First-principles data

## Ba2ZrRuO6 (Fm-3m)
WC results
net magnetic moment: 2.0 μB/formula unit

## UPtGa5 (P4/mmm)
MS0 results
remark: doubtful; other calculations of this phase find no net moment
net moment per formula unit: 0.67 μB

## ZrCd2Pb (P4/mmm)
PBE results
total spin moment per formula unit: 0.00 μB

## Ni2MnFe (Pmmm)
vdW-DF-cx results
remark: doubtful; another spin order may be lower
net magnetic moment: 4.30 μB per formula unit

## SrNbWO6 (P21/m)
r2SCAN results
total magnetic moment: 0.00 μB/formula unit

## ZrTaOs2Si2 (Pmn21)
PBE results
total spin moment per formula unit: 0.00 μB

## La2WCrC3 (Cm)
r2SCAN results
magnetic moment: 0.00 μB/formula unit

## Fe2RhCo (Cmmm)
LDA results
remark: another spin order may be lower
total magnetic moment per formula unit: 8.23 μB

## NaY2NbO6 (P21/c)
r2SCAN results
total magnetic moment: 0.00 μB/formula unit

## AlCo2Ni (P4/mmm)
WC results
remark: other calculations of this phase find no net moment
magnetic moment: 2.84 μB per formula unit

## MnCoCl2Br2 (C2/m)
LDA results
remark: not the ground state
total magnetic moment: 7.54 μB per formula unit

## Mg3Ni2Pd (P4/mmm)
r2SCAN results
net magnetic moment per f.u.: 0.50 μB

## BeSiN2 (Cmmm)
r2SCAN results
net magnetic moment: 0.00 μB/formula unit

## TiNi (Pnma)
r2SCAN results
total magnetic moment: 0.00 μB/formula unit

## LaCl (R-3m)
r²SCAN+rVV10 results
remark: the magnetic order is undecided
net magnetic moment: 0.93 μB per formula unit

## Gd4Si3O12 (I-43d)
HSE06 results
remark: the magnetic order is undecided
total magnetic moment: 7.00 μB per formula unit

## K2SrCdSb2 (Pmc21)
r²SCAN+rVV10 results
magnetic moment per formula unit: 0.00 μB

## CaAg3F6 (Cmmm)
r2SCAN results
magnetic moment per formula unit: 0.00 μB

## MnPt4 (I4/mmm)
LDA results
remark: another spin order may be lower
total spin moment per formula unit: 3.70 μB

## TiNi2Cd3 (Fd-3m)
r2SCAN results
net magnetic moment: 0.00 μB per formula unit

## V4TlMn3O12 (Im-3)
r2SCAN results
remark: another spin order may be lower
magnetic moment: 18.0 μB per formula unit

## Pd9Zn9Si2 (I4mm)
r2SCAN results
net magnetic moment: 0.00 μB/formula unit

## MnRhBi3 (Cmmm)
r2SCAN results
magnetic moment: 0.00 μB per formula unit

## MgFeNi4O8 (F-43m)
PBE+U results
net magnetic moment: 0.00 μB per formula unit

## Ta3Ru12Ga10Ge (Cmmm)
r2SCAN results
total magnetic moment per formula unit: 0.00 μB

## AuIn2PuO8 (C2/m)
r2SCAN results
net magnetic moment: 0.00 μB/formula unit

## MnFe2In (Fm-3m)
r2SCAN results
remark: not the ground state
magnetic moment per formula unit: 8.59 μB

## Rb2CrH5 (P4/mmm)
PBEsol results
remark: not the ground state
net magnetic moment: 3.00 μB per formula unit

## beta-Nb3Br8
RPBE results
remark: it relaxed far from the starting structure; in its own antiferromagnetic order
total spin moment: 0.00 μB per formula unit

## Co2Si (Fm-3m)
PBEsol results
remark: other calculations of this phase find no net moment
magnetic moment: 0.55 μB/formula unit

## Y2ScN3 (P-3m1)
B3LYP results
magnetic moment: 0.00 μB/formula unit

## Ti3Nb2Tc (Cmmm)
r2SCAN results
total spin moment: 0.00 μB/formula unit